1. monoclinic magnesium pyrovanadate (space group C2/m), -0.5% (100) biaxial strain: LDA calculated VBM–CBM gap 2.48 eV